Au3AgIn5 (#119)
functional: PET-OMat-S (machine-learned potential)
unit cell volume: 433.1 Å³
number of atoms in the cell: 18
volume per atom: 24.06 Å³

CdTaNO2 (#99)
functional: DFT-r2SCAN
unit cell volume (5 atoms): 66.19 Å³

L12 Ni3Ge
functional: DFT (LDA)
unit cell volume: 42.78 Å³
number of formula units Z: 1
volume per atom: 10.69 Å³

ScCuOTe (#166)
functional: SevenNet-0 (machine-learned potential)
unit cell volume (hexagonal axes, 24 atoms): 418.8 Å³
volume per atom: 17.45 Å³

delafossite CuAlO2 (R-3m)
functional: DFT-PBEsol
unit cell volume (hexagonal axes): 120.3 Å³
number of atoms in the cell: 12
volume per atom: 10.02 Å³

NiAs-type PtSn (P63/mmc)
functional: DFT-HSE06
unit cell volume (Z = 2): 80.63 Å³

In2SnBi2 (#2)
functional: r2SCAN+rVV10
unit cell volume: 297.5 Å³
number of atoms in the cell: 10

C28H12F4N4O2S2 (#2)
functional: HSE06+D3
unit cell volume (52 atoms): 591.0 Å³

Ag2CdSiS2Se2 (#5)
functional: DFT-PBEsol
unit cell volume (16 atoms): 370.3 Å³

Zn (#63)
functional: DFT-PBEsol
unit cell volume: 57.11 Å³
number of atoms in the cell: 4

TlPdF3 (#221)
functional: r2SCAN+rVV10
unit cell volume: 76.73 Å³
number of atoms in the cell: 5

AlMoO4 (#12)
functional: DFT (LDA)
unit cell volume (24 atoms): 230.2 Å³

Ag2Zn9In (#166)
functional: DFT-r2SCAN
unit cell volume (hexagonal axes, Z = 3): 568.4 Å³

ordered Hf0.25Zr0.75O2 (#121)
functional: DFT-r2SCAN
unit cell volume: 270.0 Å³
number of atoms in the cell: 24

Ti2TaS5 (#156)
functional: r2SCAN+rVV10
unit cell volume: 1158 Å³
number of atoms in the cell: 64
volume per atom: 18.10 Å³

NbCoSn (#216)
functional: r2SCAN+rVV10
unit cell volume (12 atoms): 206.9 Å³